Computed values

CaB2O(OH)6·2H2O (space group P-1, No. 2) by r2SCAN+rVV10 => unit cell volume (44 atoms) 340.1 Å³, volume per atom 7.730 Å³